compound; symmetry; method; result
YRh4ZnAl2; P4/mmm; r2SCAN; "mean Bader atomic volume of yttrium 12.2 Å³; mean Bader atomic volume of rhodium 20.1 Å³; mean Bader atomic volume of zinc 10.9 Å³; mean Bader atomic volume of aluminum 7.5 Å³"
Li₂CeAcSe₄; P2/m; r²SCAN+rVV10; "mean Bader atomic volume of lithium 4.3 Å³; mean Bader atomic volume of cerium 21.2 Å³; mean Bader atomic volume of actinium 24.9 Å³; mean Bader atomic volume of selenium 38.9 Å³"
Zr2NiPdCu2Ga2; P-4m2; r2SCAN; "mean Bader atomic volume of zirconium 13.3 Å³; mean Bader atomic volume of nickel 15.2 Å³; mean Bader atomic volume of palladium 19.1 Å³; mean Bader atomic volume of copper 14.3 Å³; mean Bader atomic volume of gallium 15.3 Å³"
Sc3Te; Pnma; r2SCAN; "mean Bader atomic volume of scandium 20.0 Å³; mean Bader atomic volume of tellurium 37.0 Å³"
C₈H₁₆CuIN₄S₂; C2/c; r²SCAN+rVV10; "mean Bader atomic volume of nitrogen 12.8 Å³; mean Bader atomic volume of hydrogen 6.0 Å³; mean Bader atomic volume of copper 17.4 Å³; mean Bader atomic volume of carbon 8.3 Å³; mean Bader atomic volume of sulfur 27.7 Å³; mean Bader atomic volume of iodine 47.1 Å³"
RbAg₂FeV₂O₈; P3̄; r²SCAN+U; "mean Bader atomic volume of rubidium 23.0 Å³; mean Bader atomic volume of silver 18.8 Å³; mean Bader atomic volume of iron 7.5 Å³; mean Bader atomic volume of vanadium 7.3 Å³; mean Bader atomic volume of oxygen 13.7 Å³"
NaPuI₄; C2/m; r²SCAN+rVV10; "mean Bader atomic volume of sodium 10.0 Å³; mean Bader atomic volume of plutonium 22.8 Å³; mean Bader atomic volume of iodine 52.3 Å³"
C7H4AgNO5; P21/c; r²SCAN+rVV10; "mean Bader atomic volume of silver 18.3 Å³; mean Bader atomic volume of carbon 8.7 Å³; mean Bader atomic volume of oxygen 15.2 Å³; mean Bader atomic volume of nitrogen 7.0 Å³; mean Bader atomic volume of hydrogen 4.6 Å³"
ZrPt₇; I4/mmm; r2SCAN; "mean Bader atomic volume of zirconium 11.1 Å³; mean Bader atomic volume of platinum 16.5 Å³"
Mg₂Rh₅ZnAs₂; P4/mbm; r2SCAN; "mean Bader atomic volume of magnesium 5.8 Å³; mean Bader atomic volume of rhodium 19.4 Å³; mean Bader atomic volume of zinc 12.8 Å³; mean Bader atomic volume of arsenic 15.3 Å³"
La3RhGe; Pnma; r2SCAN; "mean Bader atomic volume of lanthanum 26.1 Å³; mean Bader atomic volume of rhodium 31.2 Å³; mean Bader atomic volume of germanium 35.8 Å³"
Sc₁₁Fe₄In₉; Cmmm; r2SCAN; "mean Bader atomic volume of scandium 12.6 Å³; mean Bader atomic volume of iron 21.3 Å³; mean Bader atomic volume of indium 29.4 Å³"
niobium oxytrifluoride; P2₁2₁2₁; r2SCAN; "mean Bader atomic volume of niobium 9.0 Å³; mean Bader atomic volume of oxygen 14.7 Å³; mean Bader atomic volume of fluorine 14.3 Å³"
SrAg₆In₆; Immm; r2SCAN; "mean Bader atomic volume of strontium 19.8 Å³; mean Bader atomic volume of silver 20.2 Å³; mean Bader atomic volume of indium 23.0 Å³"
CuAuGa₂; Imm2; r2SCAN; "mean Bader atomic volume of copper 13.6 Å³; mean Bader atomic volume of gold 21.5 Å³; mean Bader atomic volume of gallium 14.5 Å³"
CsAgPbF₆; P312; r2SCAN; "mean Bader atomic volume of cesium 38.3 Å³; mean Bader atomic volume of silver 21.6 Å³; mean Bader atomic volume of lead 13.2 Å³; mean Bader atomic volume of fluorine 17.5 Å³"
Ba₂Pt₃CuGa₄; P4̄m2; r2SCAN; "mean Bader atomic volume of barium 24.2 Å³; mean Bader atomic volume of platinum 26.5 Å³; mean Bader atomic volume of copper 17.0 Å³; mean Bader atomic volume of gallium 16.1 Å³"
Rb₂PoCl₆; Fm3̄m; r²SCAN+rVV10; "mean Bader atomic volume of rubidium 28.9 Å³; mean Bader atomic volume of polonium 18.0 Å³; mean Bader atomic volume of chlorine 32.2 Å³"
RbIn₄Br₅; I4/m; r²SCAN+rVV10; "mean Bader atomic volume of rubidium 28.4 Å³; mean Bader atomic volume of indium 32.1 Å³; mean Bader atomic volume of bromine 40.9 Å³"
ScPd₅Ag₂; I4/mmm; r2SCAN; "mean Bader atomic volume of scandium 9.8 Å³; mean Bader atomic volume of palladium 17.1 Å³; mean Bader atomic volume of silver 15.8 Å³"
lithium tetrachloroaluminate; P2₁/c; r2SCAN; "mean Bader atomic volume of lithium 3.9 Å³; mean Bader atomic volume of aluminum 4.5 Å³; mean Bader atomic volume of chlorine 34.6 Å³"
La2Rh4Ge3As; P-4m2; r2SCAN; "mean Bader atomic volume of lanthanum 20.7 Å³; mean Bader atomic volume of rhodium 19.5 Å³; mean Bader atomic volume of germanium 16.4 Å³; mean Bader atomic volume of arsenic 17.4 Å³"
SbO₂H₅Cl₆; C2/c; r²SCAN+rVV10; "mean Bader atomic volume of antimony 12.2 Å³; mean Bader atomic volume of oxygen 18.0 Å³; mean Bader atomic volume of hydrogen 1.9 Å³; mean Bader atomic volume of chlorine 30.4 Å³"
Cs2Po; Fm-3m; r²SCAN+rVV10; "mean Bader atomic volume of cesium 44.9 Å³; mean Bader atomic volume of polonium 72.8 Å³"
AuGaAl; F4̄3m; r2SCAN; "mean Bader atomic volume of gold 30.8 Å³; mean Bader atomic volume of gallium 15.9 Å³; mean Bader atomic volume of aluminum 8.1 Å³"
ScZnAl₂; Cmcm; r2SCAN; "mean Bader atomic volume of scandium 11.7 Å³; mean Bader atomic volume of zinc 19.2 Å³; mean Bader atomic volume of aluminum 18.2 Å³"
CsSrAcBr₆; P3̄1c; r²SCAN+rVV10; "mean Bader atomic volume of cesium 40.7 Å³; mean Bader atomic volume of strontium 19.6 Å³; mean Bader atomic volume of actinium 25.8 Å³; mean Bader atomic volume of bromine 46.8 Å³"
PtAgAu; C2/m; r2SCAN; "mean Bader atomic volume of platinum 17.4 Å³; mean Bader atomic volume of silver 14.9 Å³; mean Bader atomic volume of gold 17.4 Å³"
LaSc₅; R32; r2SCAN; "mean Bader atomic volume of lanthanum 42.5 Å³; mean Bader atomic volume of scandium 22.1 Å³"
LiTlAgBr3; P21/m; r²SCAN+rVV10; "mean Bader atomic volume of lithium 4.1 Å³; mean Bader atomic volume of thallium 30.4 Å³; mean Bader atomic volume of silver 20.3 Å³; mean Bader atomic volume of bromine 36.0 Å³"
LaMgPd₂Si₂; P3̄m1; r2SCAN; "mean Bader atomic volume of lanthanum 22.7 Å³; mean Bader atomic volume of magnesium 5.3 Å³; mean Bader atomic volume of palladium 22.5 Å³; mean Bader atomic volume of silicon 19.8 Å³"
YCuSnTe3; Cmcm; r²SCAN+rVV10; "mean Bader atomic volume of yttrium 16.0 Å³; mean Bader atomic volume of copper 15.9 Å³; mean Bader atomic volume of tin 25.3 Å³; mean Bader atomic volume of tellurium 37.2 Å³"